Simulation summary

lithium zirconium sulfide (Li<sub>2</sub>Zr<sub>5</sub>S<sub>8</sub>) (C2/m, #12) was studied in r²SCAN, from the optical spectrum, where its conduction-electron plasma energy equals 2.59 eV. calcium lead gold oxide (CaPb<sub>2</sub>AuO<sub>6</sub>) (Cmmm, #65) (wavelength: 633, thickness: 200) was studied in PBEsol, from the optical spectrum, where its conduction-electron plasma energy equals 2.22 eV. Within PBEsol, from the optical spectrum, CaZnGa (Imm2) (wavelength: 633, thickness: 10) is found to have a conduction-electron plasma energy of 3.98 eV. Sb<sub>2</sub>Br<sub>9</sub> (P-3m1, #164) was studied in r²SCAN+rVV10, from the optical spectrum, where its conduction-electron plasma energy equals 1.58 eV. Within r²SCAN, from the optical spectrum, Li<sub>2</sub>InSn<sub>2</sub> intermetallic (I4/mmm, #139) is found to have a conduction-electron plasma energy of 7.67 eV. Li<sub>2</sub>In<sub>3</sub> intermetallic (P4/mbm, #127) was studied in r²SCAN, from the optical spectrum, where its conduction-electron plasma energy equals 6.58 eV. Within r²SCAN, from the optical spectrum, Ni3S2 (R32) is found to have a conduction-electron plasma energy of 3.18 eV. Within PBEsol, from the optical spectrum, half-Heusler NiMgSb (F-43m, #216) (wavelength: 555, thickness: 10) is found to have a conduction-electron plasma energy of 5.90 eV.